Calculated properties

crystal  space group  method  calculated bandgap [eV]
Rb3Np3SnSe8  P2/m  HSE06  0.00
BiInO3  P63/mmc  HSE03  1.92